First-principles data

Calculations on KSrP (Pnma) with r2SCAN+rVV10 yield a unit cell volume (12 atoms) of 376.2 Å³. Calculations on CuHgNaSe4Sn (I-4) with r2SCAN+rVV10 yield a unit cell volume (16 atoms) of 430.8 Å³ and a volume per atom of 26.92 Å³. With HSEsol+SOC, we obtain for CrB-type YGe (Cmcm) a conventional cell volume of 176.1 Å³ and a number of atoms in the cell of 8. With GGA-PBE, we obtain for Hf2TaNbC4 (I4/mmm) a conventional cell volume of 378.7 Å³, a number of formula units Z of 4 and a volume per atom of 11.83 Å³. Calculations on Ta5Nb3 (P4/mmm) with SOGGA yield a unit-cell volume (8 atoms) of 140.2 Å³. Calculations on Al4Pt2Ru (C2/m) with SevenNet-0 (machine-learned potential) yield a unit-cell volume (14 atoms) of 221.7 Å³. Calculations on C-type gadolinium sesquioxide with DFT-LDA yield a unit cell volume of 1198 Å³ and a number of atoms in the cell of 80. Calculations on Cl6Fr2Hf (P-3m1) with HSEsol yield a cell volume (9 atoms) of 283.0 Å³. With HSE, we obtain for strontium metaphosphate (SrP2O6) (Fdd2) a volume of the conventional unit cell of 1086 Å³ and a number of atoms in the cell of 72. Calculations on KLaO6Ti2 (I-42m) with MACE-MPA-0 (machine-learned potential) yield a unit-cell volume of 241.9 Å³ and a number of atoms in the cell of 20. Calculations on CuPt-ordered In0.5Al0.5P with GFN1-xTB (tight binding) yield a conventional cell volume (hexagonal axes, 12 atoms) of 285.5 Å³ and a volume per atom of 23.79 Å³. With BEEF-vdW, we obtain for NaPTe2Zr2 (R-3m) a cell volume V (hexagonal axes, 18 atoms) of 442.7 Å³. With r²SCAN, we obtain for zircon-type ytterbium orthoarsenate a unit cell volume of 304.6 Å³ and a number of formula units Z of 4. Calculations on Be2Zn3S2Te3 (R3m) with GGA-PBEsol yield a cell volume V (hexagonal axes) of 664.6 Å³ and a number of formula units Z of 3. With r²SCAN, we obtain for AlNi6Sc2 (P-3m1) a unit cell volume (9 atoms) of 118.6 Å³. With r²SCAN, we obtain for IrLiO6Sr2 (Cmc2_1) a unit cell volume (40 atoms) of 488.4 Å³. Calculations on Nowotny chimney-ladder Mn15Si26 with HSEsol yield a volume of the unit cell of 1955 Å³ and a number of formula units Z of 4. Calculations on Cu2FePd (P4mm) with MACE-MPA-0 (machine-learned potential) yield a unit cell volume (Z = 1) of 51.99 Å³ and a volume per atom of 13.00 Å³. Calculations on AgCr2O8Re (I-4) with PBE+U yield a volume of the unit cell (24 atoms) of 301.0 Å³. Calculations on chalcopyrite CGSe with PET-OMAD-S (machine-learned potential) yield a conventional cell volume (16 atoms) of 343.7 Å³ and a volume per atom of 21.48 Å³. With HSE12, we obtain for AgTiZn2 (Fm-3m) a volume of the conventional unit cell of 246.5 Å³ and a number of atoms in the cell of 16. Calculations on CoPd2Pt2 (I4mm) with GGA-PBEsol yield a volume of the conventional unit cell of 140.1 Å³, a number of atoms in the cell of 10 and a volume per atom of 14.01 Å³. With DFT-LDA, we obtain for PtPdLiGa (P4mm) a unit-cell volume of 52.31 Å³ and a number of formula units Z of 1. Calculations on potassium calcium fluorocarbonate (KCa(CO3)F) (P-6m2) with r²SCAN yield a cell volume of 99.61 Å³ and a number of formula units Z of 1.